First-principles data

Ca4Ni4Si3Ge (R3), using the Ca4Pt4Si3Ge cell parameters / r2SCAN / average DOS within approximately ±0.4 eV of the Fermi level: 0.389 states/eV per atom
Au4In2SnSb (Pmm2) / PBEsol / average DOS within approximately ±0.4 eV of the Fermi level: 0.376 states/eV per atom / highest zone-center phonon frequency of the computed cell: 139.5 cm⁻¹